{"compound": "orthorhombic Nb₄BeC₂", "space_group": "Cmcm, No. 63", "method": "r²SCAN", "unit cell volume (Z = 4) [Å³]": 367.4, "volume per atom [Å³]": 13.12}
{"compound": "tetragonal LaAuOS", "space_group": "P4/nmm, No. 129", "method": "r²SCAN", "unit cell volume (Z = 2) [Å³]": 149.0, "volume per atom [Å³]": 18.62}